LuN (Fm-3m) / r2SCAN / volume of the unit cell: 106.3 Å³ / number of formula units Z: 4 / volume per atom: 13.29 Å³
Ge2Ta3W3 (R32, No. 155) / r2SCAN / volume of the unit cell (hexagonal axes): 385.0 Å³ / number of formula units Z: 3 / volume per atom: 16.04 Å³
Al3Ir2Mn (P4/mmm, No. 123) / r2SCAN (remark: doubtful) / volume of the unit cell (Z = 1): 81.26 Å³
LiNaNbS2 (P3m1, No. 156) / PBE+D3(BJ) / volume of the unit cell: 92.65 Å³ / number of formula units Z: 1
AlPt2ScSr (I-4m2, No. 119) / r2SCAN / volume of the unit cell: 213.9 Å³ / number of atoms in the cell: 10
SiTi (Cmmm, No. 65) / MACE-MPA-0 (machine-learned potential) / volume of the unit cell: 57.73 Å³ / number of formula units Z: 2
AsF6K (C2/m, No. 12) / r2SCAN / volume of the unit cell (16 atoms): 240.1 Å³
At2Ge (P63mc, No. 186) / r²SCAN+rVV10 / volume of the unit cell: 227.8 Å³ / number of atoms in the cell: 6
half-Heusler NbIrGe (F-43m) / rSCAN / volume of the unit cell: 213.5 Å³ / number of formula units Z: 4
AgGa2LiS4 (I-42m, No. 121) / HSE06 / volume of the unit cell (Z = 2): 331.8 Å³
Ba2PbSe6Si (C2, No. 5) / AM05 / volume of the unit cell: 625.4 Å³ / number of atoms in the cell: 20
Ag2Na2Se4Th (C2/m, No. 12) / PBEsol / volume of the unit cell (Z = 2): 436.3 Å³ / volume per atom: 24.24 Å³
GeTi (F-43m, No. 216) / PET-OMAD-S (machine-learned potential) / volume of the unit cell: 192.0 Å³ / number of formula units Z: 4 / volume per atom: 24.00 Å³
HfMn3Co4 (P4/mmm) / r2SCAN / volume of the unit cell (Z = 1): 100.7 Å³
La2Te3Th (I4/mmm, No. 139) / r²SCAN+rVV10 / volume of the unit cell: 393.1 Å³ / number of atoms in the cell: 12
Ba2ScSr (P4mm, No. 99) / optB88-vdW / volume of the unit cell: 187.7 Å³ / number of formula units Z: 1